First-principles data

Within DFT (r2SCAN), Li2Pd5F12 [C2/m] is found to have a conventional cell volume of 491.3 Å³ and a number of formula units Z of 2.